First-principles data

Within r²SCAN, La2ScAu3Ga4 (space group P-4m2) is found to have a calculated energy gap including spin-orbit interaction of 0.00 eV.
cubic In7Sb (space group No. 225) was studied in r²SCAN, where its intensity reflection coefficient at 450 nm equals 84 %, its intensity reflection coefficient at 550 nm equals 87 %, its intensity reflection coefficient at 633 nm equals 86 % and its intensity reflection coefficient at 650 nm equals 85 %.
Within r²SCAN+rVV10, triclinic C12H24N10O8Zn (space group No. 2) is found to have an effective hole mass along a direction 19 degrees from the crystallographic b axis of 0.72 m₀ and an effective hole mass 19° away from the [1−10] direction of 2.6 m₀.
Within HSE06 + spin-orbit coupling, p-type carriers in triclinic Na2SnGe2O6(OH)2 (space group No. 2) (remark: The holes are so heavy that they may hop rather than move in bands, which the calculation assumes) is found to have a maximum PF/τ at 300 K of 4.1 ×10¹⁰ W/(m K² s), a maximum PF/τ at 600 K of 4.2 ×10¹⁰ W/(m K² s) and a maximum PF/τ at 900 K of 5.8 ×10¹⁰ W/(m K² s).
Within r²SCAN+rVV10, amorphous Al-Y-O (cation ratio Al:Y = 80:20) (remark: a learned potential made the glass) is found to have a harmonic heat capacity at 100 K of 0.214 J g⁻¹ K⁻¹, a harmonic heat capacity at 150 K of 0.358 J g⁻¹ K⁻¹, a harmonic heat capacity at 200 K of 0.482 J g⁻¹ K⁻¹, a harmonic heat capacity at 250 K of 0.583 J g⁻¹ K⁻¹, a harmonic heat capacity at 300 K of 0.661 J g⁻¹ K⁻¹ and a harmonic heat capacity at 400 K of 0.769 J g⁻¹ K⁻¹.
Within r²SCAN+rVV10 and r²SCAN, hexagonal ordered W0.25Mo0.75S2 (space group No. 187) is found to have a largest thickness-shear coupling k² of 0.0 %, a largest effective transverse piezoelectric coefficient of a clamped film of 0.06 C m⁻² and a maximum energy harvesting figure of merit of 0 GPa.
Within r²SCAN, hexagonal Ba2Sr3Al6 (space group No. 187) (remark: metallic, and in good metals electrons carry most of the heat) is found to have a B/G of 1.80, a P-wave velocity VP of 4.09 km/s, a shear wave velocity of 2.31 km/s, an average acoustic velocity of 2.57 km/s, a Debye temperature of 245 K and a κph,min of 0.50 W m-1 K-1.
Within PBEsol, tetragonal Sc2Ti2Ni7Pd5 (space group No. 121) is found to have a volume of 13.1 Å3/atom.
Within r²SCAN, orthorhombic Sc3IrGe3 (space group No. 62) is found to have an electron occupation of the 3d subshell per scandium atom of 1.9, a centroid of the occupied Sc 3d PDOS (EF = 0) of -2.13 eV, an electron occupation of the 5d subshell per iridium atom of 8.1, a centroid of the occupied Ir 5d PDOS (EF = 0) of -3.23 eV, an electron occupation of the 4s subshell per germanium atom of 1.4 and a centroid of the occupied Ge 4s PDOS (EF = 0) of -9.44 eV.
tetragonal MgPd2Al2 (space group No. 127) was studied in r²SCAN, where its interband imaginary permittivity ε″ at 3 eV equals 12 and its interband imaginary permittivity ε″ at 5 eV equals 4.8.
monoclinic La2PdPtSn4 (space group No. 6) was studied in r²SCAN, where its real part of the relative permittivity at 633 nm equals 3.1 and its imaginary part of the dielectric constant at a wavelength of 633 nm equals 19.
Within PBEsol, tetragonal CaIrSn3 (100) (space group No. 107) (9.5 Å thick film) is found to have an E_surf of 0.71 J m-2.
Zr2TiAgO (space group P4/mmm) was studied in r²SCAN, where its mean Bader charge on zirconium atoms equals 1.23 e, its mean Bader charge on titanium atoms equals 0.89 e, its mean Bader charge on silver atoms equals -1.75 e and its mean Bader charge on oxygen atoms equals -1.59 e.
monoclinic Sr3PtN2S2 (space group No. 6) was studied in r²SCAN, where its magnetization M equals 0.01 μ_B/atom.
Within r²SCAN+rVV10, YSb3Se6 (space group P21/m) is found to have a heat of formation of -0.75 eV/atom.
Within r²SCAN, tetragonal VNiAl2 (space group No. 123) is found to have an unsigned quadrupole coupling constant (QCC) of Ni of 12.5 MHz, a max. NQR freq. (Ni) of 6.24 MHz, an EFG Vzz (Al) of 1.18 ×10²¹ V/m², an asymmetry parameter of the electric field gradient at Al of 0.90, an unsigned quadrupole coupling constant (QCC) of Al of 4.18 MHz and a max. NQR freq. (Al) of 1.13 MHz.
Within HSE06, monoclinic KLaPdO3 (space group No. 12) is found to have a calculated energy gap of 2.17 eV.
In2ZrCl6 (space group P-3m1) was studied in LDA, where its electron effective mass m* equals 0.74 m₀.
Within r²SCAN with HSE06 band edges, magnesium incorporated on the yttrium sublattice (MgY) in monoclinic Sr2YAg5S6 (space group No. 12) is found to have a transition level ε(−/0) measured from the VBM of 0.06 eV and a transition level ε(−/0) measured down from the CBM of 2.23 eV.
RbCuZrSe3 (space group Cmcm) was studied in r²SCAN+D4, where its heat of formation equals -1.31 eV/atom.
Within r²SCAN+U, NiSeO3 (space group Pnma) is found to have a shortest Se–O bond length of 1.72 Å and a shortest Ni–O bond length of 2.07 Å.
The copper 2p core state in D03 Cu3Al (reference: copper, in space group 225) was studied in r²SCAN, where its binding energy relative to the Fermi level equals 933.39 eV, its XPS chemical shift equals 0.69 eV, its core-level shift in the initial-state approximation equals 0.58 eV and its screening contribution to the core-level shift equals 0.11 eV.
Within HSE06+D3, orthorhombic oxalonitrile (C2N2) (space group No. 61) (pressure: 1 GPa) is found to have an electron effective mass m* of 1.95 m₀.
HfN(100)/ML ZrSe3 was studied in r²SCAN+rVV10 (remark: the sheet didn't stay whole), where its unrelaxed work of separation W_sep equals 2.53 J m-2, its interface distance d equals 2.74 Å, its contact work function equals 2.33 eV and its shift of the vacuum level caused by the 2D overlayer equals 2.87 eV.